Calculated properties

* BaPt2Si in Pmmn: DFT (r2SCAN) density of states within about 0.2 eV of the Fermi level 0.345 states/eV per atom
* Ag3Ti in P4/nmm, tetragonal: DFT (r2SCAN) density of states within about 0.2 eV of the Fermi level 0.324 states/eV per atom
* rock-salt SY: GW (G0W0@PBE) density of states within about 0.2 eV of the Fermi level 0.443 states/eV per atom, mean Fermi velocity 8.925 10⁵ m/s
* BaLaTe2 in R-3m, rhombohedral, (11-20) facet, 4.6 Å thin film: rMS-RPBEl density of states within about 0.2 eV of the Fermi level 0.811 states/eV per atom
* As2B2NSb in Imm2, orthorhombic, under 2 GPa: HSE06+D3(BJ) density of states within about 0.2 eV of the Fermi level 0.166 states/eV per atom
* Ni3Pd3Pt2 in Pmmm, orthorhombic, in the unit cell of Fe2Pd3Ni3: DFT-PBEsol density of states within about 0.2 eV of the Fermi level 1.510 states/eV per atom, spin polarisation near the Fermi level -45.36 %, shear modulus (Hill average) 107.5 GPa, Young's modulus (Hill average) 289.7 GPa, largest spin moment on one atom 0.699 μB, Poisson's ratio (Hill average) 0.347
* AlCr5 in C2/m, monoclinic: DFT (r2SCAN) density of states within about 0.2 eV of the Fermi level 0.623 states/eV per atom, shear modulus (Hill average) 123.1 GPa, Young's modulus (Hill average) 314.8 GPa, Poisson's ratio (Hill average) 0.278, longitudinal speed of sound in a polycrystal 7.710 km/s, transverse speed of sound in a polycrystal 4.272 km/s
* Ba2CoFeMn2P4 in C222, orthorhombic: HSEsol+SOC density of states within about 0.2 eV of the Fermi level 0.405 states/eV per atom
* CoPd8 in I4/mmm, tetragonal: DFT (LDA) density of states within about 0.2 eV of the Fermi level 1.604 states/eV per atom, spin polarisation near the Fermi level -46.08 %, largest spin moment on one atom 2.104 μB
* MgCu2VTe4 in I-42m: PBEsol+SOC density of states within about 0.2 eV of the Fermi level 0.467 states/eV per atom, largest spin moment on one atom 1.403 μB, largest orbital moment on one atom, in size 0.027 μB
* La2TiZnAs2O2 in P-4m2: DFT (r2SCAN) density of states within about 0.2 eV of the Fermi level 0.487 states/eV per atom
* HfTaGaC in P-3m1: DFT (r2SCAN) density of states within about 0.2 eV of the Fermi level 0.279 states/eV per atom
* GaSc in Pnma, orthorhombic, in the unit cell of ScSi: LDA (VWN) density of states within about 0.2 eV of the Fermi level 0.796 states/eV per atom
* rutile-type F2Pd: mTASK (remark: doubtful: a missing or small moment may come from starting with too little spin, or none) density of states within about 0.2 eV of the Fermi level 0.811 states/eV per atom
* Al3Ga2N4As in R3m: hybrid DFT (HSE06) density of states within about 0.2 eV of the Fermi level 0.091 states/eV per atom
* Bi2GaIn2P in P3m1, trigonal: SCAN+rVV10 density of states within about 0.2 eV of the Fermi level 0.123 states/eV per atom
* Fe4PtPdNi2 in Cmmm: DFT (LDA) density of states within about 0.2 eV of the Fermi level 0.674 states/eV per atom, spin polarisation near the Fermi level -28.02 %, shear modulus (Hill average) 105.2 GPa, Young's modulus (Hill average) 274.8 GPa, largest spin moment on one atom 2.606 μB, orbital moment of the most magnetic element 0.058 μB
* L21 Co2GaZr, (001)-plane biaxial strain: +2%: rMS-RPBEl density of states within about 0.2 eV of the Fermi level 0.388 states/eV per atom, mean Fermi velocity 3.511 10⁵ m/s, spin polarisation near the Fermi level 87.33 %, largest spin moment on one atom 0.728 μB, energy relative to the unstrained cell 8.578 meV/atom, mean in-plane stress, positive in tension 4.756 GPa
* Ag2Pb2Y in I4/mmm, tetragonal: DFT-PBEsol density of states within about 0.2 eV of the Fermi level 0.353 states/eV per atom, shear modulus (Hill average) 11.23 GPa, Young's modulus (Hill average) 31.90 GPa, elastic constant C11 72.50 GPa, elastic constant C12 62.19 GPa, elastic constant C13 59.43 GPa
* AlTaY in P4/nmm, tetragonal, (100) facet, 8.1 Å thin film: HSE12 density of states within about 0.2 eV of the Fermi level 0.647 states/eV per atom
* NiPW in P-62m, hexagonal: hybrid DFT (HSE06) (remark: doubtful: the average over energy may be far from the value at the Fermi level itself, and can even change the other way) density of states within about 0.2 eV of the Fermi level 0.563 states/eV per atom
* TiCo7 in P-6m2, +1.5% biaxial strain in the (0001) plane: DFT (LDA) density of states within about 0.2 eV of the Fermi level 1.347 states/eV per atom, spin polarisation near the Fermi level -30.73 %, largest spin moment on one atom 1.369 μB
* Al5Ir4Rh in P4/mmm, tetragonal, (110) facet, 6.3 Å thin film: DFT-PBEsol (remark: doubtful) density of states within about 0.2 eV of the Fermi level 0.474 states/eV per atom
* Ti2WAl in P4/mmm: LDA+SOC density of states within about 0.2 eV of the Fermi level 0.648 states/eV per atom, mean Fermi velocity 3.614 10⁵ m/s
* InNb3Ru4 in R-3m, rhombohedral, +1.5% biaxial (0001) strain at constant perpendicular cell length: DFT (r2SCAN) density of states within about 0.2 eV of the Fermi level 1.102 states/eV per atom, energy relative to the unstrained cell 11.19 meV/atom, mean in-plane stress, positive in tension 6.954 GPa